DFT results

C10H8Br4Cu2S8 (P21/c); r2SCAN+rVV10; elastic constant (C46) 0.5 GPa
(1 1 0) orthorhombic Ta2P surface (Pnnm), top layer Ta, then Ta; r2SCAN; work function 4.04 eV
BaSm5Al3Si9ON20 (P1); HSE06; density 5.26 g/cm³; energy above competing phases 24 meV/atom [expt.: BaSm5Al3Si9ON20 (trigonal): density 5.236 g/cm³ (200 K, calculated from lattice parameters)]
monoclinic La2Y3Rh2 (C2/m); r2SCAN; magnetic moment 0.05 μB/atom
monoclinic CoPt3Fe4 (C2/m); PBEsol; formation energy -0.04 eV/atom
SrMgIn2Ga2 (P-3m1); PET-OMat-S (machine-learned potential); lowest optical phonon at the zone centre (negative if imaginary) 53.01 cm⁻¹
tetragonal Ca2ZnN2 (I4/mmm), point defect Zn_N, growth conditions giving the lowest defect formation energy; r2SCAN with HSE06 band edges (remark: further charges may be stable); formation energy with Fermi level in mid gap 2.57 eV
monoclinic Ga2TeSeS (Cc); r2SCAN+rVV10; field gradient Vzz (Te) -23.0 ×10²¹ V/m²; field gradient's asymmetry (Te) 0.44; field gradient Vzz (Se) -19.9 ×10²¹ V/m²; field gradient's asymmetry (Se) 0.15; field gradient Vzz (S) -14.0 ×10²¹ V/m²; field gradient's asymmetry (S) 0.61